Computed values

compound  space group  theory  result
orthorhombic TaV3W4  Pmmm  DFT-r2SCAN  shear modulus 71.6 GPa; Young's modulus 197 GPa; Poisson ratio 0.37; density 14.7 g/cm³; hydrostatic bulk modulus 256 GPa; universal anisotropy index 0.40
L10 CoPt  P4/mmm  DFT-r2SCAN  resistivity times mean free path along worst axis 9.08 ×10⁻¹⁶ Ω m²; spin polarisation of current 37 %
Ni4PdCu7  P-1  DFT-r2SCAN  electrons per atom (filled shells, Ni 3d) 8.9; band centre from the Fermi level (filled shells, Ni 3d) -1.63 eV; electrons per atom (filled shells, Pd 4d) 9.5; band centre from the Fermi level (filled shells, Pd 4d) -3.33 eV; electrons per atom (filled shells, Cu 3d) 9.8; band centre from the Fermi level (filled shells, Cu 3d) -2.88 eV
trigonal NiTcBr6  P-31m  r2SCAN+U+rVV10  energy above hull 19 meV/atom; density 4.74 g/cm³